PBEsol + SOC gives Cu1 Sb2 Y1 (space group P4/nmm, no. 129) a plasma frequency along the a axis of 5.7 eV and a plasma energy along the c axis of 2.8 eV.